Simulation summary

| compound | symmetry | functional | result |
|---|---|---|---|
| yttrium selenide Y8Se | #189 | r2SCAN meta-GGA | unit cell volume (Z = 1) 278.6 Å³ |
| palladium platinum silicide Pd5Pt3Si4 | #121 | GGA-PBEsol | unit cell volume 363.4 Å³; number of formula units Z 2; volume per atom 15.14 Å³ |
| Ca7GeRu16O48 | #157 | r2SCAN meta-GGA | unit cell volume 902.9 Å³; number of formula units Z 1; volume per atom 12.54 Å³ |
| rubidium zinc fluoride Rb3ZnF6 | #2 | r2SCAN meta-GGA | unit cell volume (10 atoms) 181.9 Å³ |
| iron nickel phosphide Fe4NiP | #12 | r2SCAN meta-GGA | unit cell volume 134.5 Å³; number of atoms in the cell 12 |
| rubidium potassium copper arsenide RbK2Cu3As2 | #166 | GGA-PBEsol | unit cell volume (hexagonal axes, 24 atoms) 584.2 Å³; volume per atom 24.34 Å³ |
| indium gallium aluminum nitride InGa3Al2N6 | #115 | WC | unit cell volume (12 atoms) 143.0 Å³ |
| KAg2SbS4 | #121 | optB86b-vdW | unit cell volume 397.9 Å³; number of atoms in the cell 16 |
| GaBPSb | #24 | r2SCAN meta-GGA | unit cell volume 302.8 Å³; number of atoms in the cell 16 |
| Ba2MgPt3Sb4 | P-4m2 | r2SCAN+rVV10 | unit cell volume (10 atoms) 247.5 Å³; volume per atom 24.75 Å³ |
| thallium protactinium oxide TlPaO4 | #88 | r2SCAN meta-GGA | unit cell volume (Z = 4) 323.8 Å³ |
| 3R-ZrCl2 | #160 | HSE06 hybrid DFT | unit cell volume (hexagonal axes) 221.8 Å³; number of formula units Z 3 |
| V2Ir5Pd | Amm2 | r2SCAN meta-GGA | unit cell volume (16 atoms) 221.4 Å³ |
| tin silicide SnSi3 | #115 | GGA-PBE | unit cell volume 95.57 Å³; number of formula units Z 1 |
| GaBiO | R-3m | r2SCAN meta-GGA | unit cell volume (hexagonal axes, 18 atoms) 330.1 Å³; volume per atom 18.34 Å³ |
| gadolinium silver oxide GdAgO2 | #194 | SevenNet-l3i5+D3(BJ) (machine-learned potential) | unit cell volume 138.5 Å³; number of formula units Z 2 |
| SnSi3O8 | #47 | GGA-PBEsol | unit cell volume 107.8 Å³; number of formula units Z 1; volume per atom 8.982 Å³ |
| lead mercury sulfide Pb3Hg2S5 | #12 | DFT-LDA | unit cell volume 458.4 Å³; number of atoms in the cell 20 |
| Se | #67 | r2SCAN+D3(BJ) | unit cell volume (8 atoms) 237.4 Å³; volume per atom 29.67 Å³ |
| C17H17ClN2O2 | Pc | r2SCAN+rVV10 | unit cell volume (Z = 2) 725.4 Å³ |
| AgCu7O4 | C2/m | GGA-PBEsol | unit cell volume 315.3 Å³; number of formula units Z 2 |
| hafnium telluride Hf3Te | #12 | r2SCAN meta-GGA | unit cell volume 867.2 Å³; number of formula units Z 8 |
| zinc-blende Si0.5Ge0.5 | - | GGA-PBE | unit cell volume (8 atoms) 175.3 Å³ |
| beryllium cadmium mercury telluride BeCdHgTe3 | #8 | GGA-PBEsol | unit cell volume (12 atoms) 356.4 Å³ |